Computed values

ZnAu₂Rb₂ [Cmcm, No. 63]; DFT (r2SCAN); volume of the conventional unit cell: 659.4 Å³; number of atoms in the cell: 20
CuTi₃ [Fm3̄m, No. 225]; r2SCAN-L (remark: doubtful: the cells may be in different spin or electronic states, so their differences needn't come from the stated change); unit-cell volume (Z = 4): 255.3 Å³; volume per atom: 15.95 Å³
Sn₄HfS₄Se₆ [P3m1, No. 156]; DFT (LDA); unit cell volume (15 atoms): 347.8 Å³
AlTaN₂ [P6̄, No. 174]; DFT (PBEsol); unit cell volume (12 atoms): 125.8 Å³
TlCs₄I₃Cl₂ [P1, No. 1]; PET-OMat-S (machine-learned potential); unit cell volume (10 atoms): 521.8 Å³
Ni₂LaBaAs₂ [P3̄m1, No. 164]; HISS; unit-cell volume: 131.9 Å³; number of formula units Z: 1
La₁₂AsPS₁₀ [C2/m, No. 12]; DFT (PBEsol); conventional cell volume: 1198 Å³; number of atoms in the cell: 48
C4H6S4 [P21/c]; r2SCAN+D3(BJ); conventional cell volume: 352.9 Å³; number of atoms in the cell: 28